Computed values

antiperovskite Ca3PbN was studied in DFT (PBE), where its total magnetic moment equals 0.00 μB per formula unit. Ir1 O3 Ti1 (R3c) was studied in DFT (PBEsol) (remark: another spin order may be lower), where its total magnetic moment equals 0.86 μB/formula unit. F9 Ir2 (P1) was studied in r2SCAN meta-GGA (remark: the magnetic order is undecided), where its total magnetic moment per formula unit equals 3.00 μB. Eu1 In2 Rh1 (Cmcm) was studied in r2SCAN meta-GGA, where its net moment equals 6.93 μB per formula unit.